First-principles data

Calculations on C on P's site next to interstitial H in zinc-blende InP (space group F-43m) with DFT-r2SCAN yield a pairing energy (C_P (q = -1) + H_i (q = +1) → (C_P-H_i) (q = 0), energy cost of separating the pair) of 1.31 eV. Calculations on Mn3Ga2Si4 (space group Cmcm) (double counting: fixed, bands: pbesol, kelvin: 600) with PBEsol+DMFT at 600 K with a fixed double counting, paramagnetic yield a paramagnetic DMFT band gap of 0.0 eV, a ratio of the DMFT effective mass to the band mass of 1.77, a DMFT Sommerfeld coefficient per mole of formula units of 17.5 mJ/(mol K²), a largest dynamically screened local magnetic moment along a single axis in the paramagnetic phase (DMFT) of 0.48 μ_B and a largest single-axis instantaneous local moment from dynamical mean-field theory of 1.90 μ_B. With r2SCAN+rVV10 with HSE06 band edges, we obtain for a HfSe3/PtSe2 heterobilayer (remark: this method failed a lab check: barrier for holes) a valence band discontinuity ΔEv (positive if higher in PtSe2) of -0.119 eV. With r2SCAN+rVV10, we obtain for monoclinic SnSe2 (space group C2/m) (spin-paired calculation) a formation enthalpy of -0.32 eV per atom. In experiments on SnSe2 (P-3m1), the formation enthalpy is -124.7 kJ/mol (298 K). Calculations on monoclinic In3Al3As4P2 (space group Cm) (pressurized to 0.5 GPa) with GW (G0W0@r2SCAN) yield a theoretical min. direct gap of 1.794 eV. Calculations on monoclinic WAl3 (space group C2/m) with DFT-r2SCAN yield a bulk modulus of 154 GPa. Calculations on rhombohedral LaHf2Zn9 (space group R-3m) with DFT-r2SCAN yield an on-site magnetic moment m_La of 0.06 μ_B and an on-site magnetic moment m_Hf of 0.44 μ_B. Calculations on orthorhombic BaCa2PdO5 (space group Immm) with DFT-r2SCAN yield a C44 of 69.2 GPa, a C55 of 75.0 GPa and a C66 of 41.1 GPa. Calculations on tetragonal Ba4Am3O10 (space group I4/mmm) with DFT-r2SCAN yield a saturation magnetic polarisation Js of 0.59 T and a spin polarisation at the Fermi level of 100 %. With DFT-r2SCAN, we obtain for tetragonal CaZnF4 (space group I41/a) (temperature: 300 K) a phonon frequency at 50% of cumulative κ_lat (grain size 100 nm) of 68 cm-1 and a phonon frequency at 90% of cumulative κ_lat (grain size 100 nm) of 248 cm-1. With r2SCAN+rVV10, we obtain for rhombohedral YScSe3 (space group R3) an E above hull of 38 meV per atom, a crystal binding energy relative to isolated atoms of 5.38 eV per atom and a crystallographic density Dx of 4.63 g/cm³. Calculations on tetragonal TiIrPtAl (space group I-4m2) with DFT-r2SCAN yield an absorptive part of the interband relative permittivity at 0.5 eV of 34, an absorptive part of the interband relative permittivity at 0.75 eV of 31, an absorptive part of the interband relative permittivity at 1 eV of 34, an absorptive part of the interband relative permittivity at 1.25 eV of 30, an absorptive part of the interband relative permittivity at 1.5 eV of 22 and an absorptive part of the interband relative permittivity at 2 eV of 22. With DFT-PBEsol, we obtain for tetragonal MnPd2Au (space group P4/mmm) an electronic mean free path λ at T = 300 K weighted by contribution to the current of 47 nm and a current spin polarization (majority spin positive) of 63 %. Calculations on monoclinic Ag2Sb2O7 (space group C2/m) with DFT-PBEsol yield a cell volume per atom of 14.9 A^3/atom. With DFT-HSE06, we obtain for the C40 CrSi2 (10-11) surface (space group P6222) (a half layer of Si termination above Si, from the bulk band edges) a surface ionization potential of 4.84 eV. With r2SCAN+rVV10, we obtain for rhombohedral ReCl6 (space group R-3) a net magnetic moment μ of 0.14 μB/atom. Calculations on triclinic C12H9ClN2O4 (space group P-1) with DFT-HSE06 yield a theoretical min. direct gap of 2.11 eV and a theoretical band-gap energy (incl. SOC) of 2.05 eV. With r2SCAN+rVV10, we obtain for trigonal LaAcO3 (space group P3m1) a formation enthalpy of -3.69 eV per atom. With DFT-r2SCAN, we obtain for orthorhombic Sr3Bi2O (space group Pbam) (spin-paired calculation) a formation enthalpy of -1.61 eV per atom. Calculations on MnGa (space group R-3m) with DFT-r2SCAN yield a cell volume per atom of 14.6 A^3/atom. With DFT-r2SCAN, we obtain for BaCu2Si2 (space group I4/mmm) a shortest Cu–Si bond length of 2.49 Å and a shortest Ba–Cu bond length of 3.31 Å. With DFT-r2SCAN, we obtain for monoclinic AgAu8Zn2 (space group C2/m) (remark: metallic, and in good metals electrons carry most of the heat) a B/G ratio of 6.30, a longitudinal sound velocity vL of 3.21 km/s, a transverse sound velocity of 1.16 km/s, an average sound velocity of 1.32 km/s, a θD of 153 K and a κ_min of 0.47 W/(m K). Calculations on a substitutional N impurity at the Te site in tetragonal Ag2GaAlTe4 (space group I-4) (Δμ at the growth limit of lowest defect ΔHf) with r2SCAN+rVV10 with HSE06 band edges yield a formation energy (charge 0, Fermi level at VBM) of 3.87 eV and a formation energy (charge -1, Fermi level at VBM) of 3.92 eV. With DFT-r2SCAN, we obtain for Sr2TmSbO6 (space group P21/c) a B/G ratio of 1.81, a longitudinal sound velocity vL of 6.23 km/s, a transverse sound velocity of 3.52 km/s, an average sound velocity of 3.91 km/s, a θD of 486 K and a κ_min of 1.3 W/(m K). Calculations on NiTiF6 (space group R-3) with r2SCAN+U yield a max. phonon frequency of 726 cm-1, a maximum ωLO(Γ) of 726 cm-1, an average phonon frequency ⟨ω⟩ of 306 cm-1, a Debye temperature from the mean phonon frequency of 588 K, a width of the widest forbidden frequency range between phonon bands of 94 cm-1 and an energy of zero-point lattice vibrations of 57.0 meV per atom. With r2SCAN+U+rVV10, we obtain for monoclinic V2WBr12 (space group C2/m) a shortest W–Br bond length of 2.46 Å and a shortest V–Br bond length of 2.49 Å. With r2SCAN with HSE06 band edges, we obtain for a substitutional N impurity at the S site in tetragonal Al2CS (space group P-4m2) (Δμ at the growth limit of lowest defect ΔHf) (remark: further charges may be stable) an E_form (EF at midgap) of 2.54 eV. Calculations on rhombohedral Ti8N5 (space group R-3m) (double counting: following, bands: r2scan, kelvin: 600, wavelength: 5000) with r2SCAN+DMFT at 600 K with no U on the anions, paramagnetic, from the conductivity under 0.5 eV yield a plasma energy ħω_p from σ1(ω) below 0.5 eV in dynamical mean-field theory of 3.88 eV. With DFT-r2SCAN, we obtain for CaNi4Sb12 (space group Im-3) an electronic density of states at the Fermi level N(EF) of 0.65 per eV per atom. With DFT-r2SCAN, we obtain for NbPd9Al2 (space group P4/mmm) (remark: metallic, and in good metals electrons carry most of the heat) a B/G ratio of 2.55, a longitudinal sound velocity vL of 5.28 km/s, a transverse sound velocity of 2.68 km/s, an average sound velocity of 3.00 km/s, a θD of 365 K and a κ_min of 0.98 W/(m K). With r2SCAN+rVV10, we obtain for monoclinic Rb2La2PaSe6 (space group C2/m) an average partial charge on rubidium by Bader partitioning of 0.81 e, an average partial charge on lanthanum by Bader partitioning of 1.85 e, an average partial charge on protactinium by Bader partitioning of 2.12 e and an average partial charge on selenium by Bader partitioning of -1.24 e. With r2SCAN+rVV10 and r2SCAN, we obtain for r-BN a wavenumber of the most intense Raman band of 1372 cm-1, a percent of the area under the Raman spectrum due to the strongest band of 98, a Raman efficiency of the strongest peak of 240 ×10⁻⁹ per cm per sr, a Raman scattering efficiency integrated over the whole spectrum of 250 ×10⁻⁹ per cm per sr and a directionally averaged high-frequency permittivity of 3.89. Experiment gives BN (cubic) an electronic permittivity of 4.5 (polycrystal, 298 K, hot-pressed compact of crystallites, infrared reflectivity oscillator analysis).